When Al$_{2}$InNAs$_{2}$ in I-4m2, tetragonal ((001) biaxial strain, ε = +2%) is calculated with PET-OMat-S (machine-learned potential), the atomic volume is 19.9 Å³ per atom.
We ran r²SCAN on Cr$_{2}$Na$_{6}$O$_{9}$ in Fm-3m, cubic and found that its atomic volume is 14.1 Å³ per atom.
We ran r2SCAN+rVV10 on BiF$_{4}$ in Cmcm, orthorhombic and found that its atomic volume is 14.4 Å³ per atom.
When SmTc2B2 in Fddd, No. 70 is calculated with r²SCAN, the atomic volume is 15.1 Å³ per atom.